crystal  symmetry  method  r2SCAN refractive index  r²SCAN-calculated refractive index anisotropy Δn
Mo3ZnTe2Se2  P1  r2SCAN, on the structure from r2SCANh, of the electrons alone, at long wavelengths  3.903  0.162